| compound | symmetry | functional | result |
|---|---|---|---|
| Sr2PdCdO4 | P4/mmm, #123 | DFT (LDA) | unit cell volume 135.0 Å³; number of formula units Z 1 |
| ordered Cd0.5Hg0.5Se | P4/mmm, #123 | DFT-PBEsol | volume of the conventional unit cell 90.20 Å³; number of atoms in the cell 4 |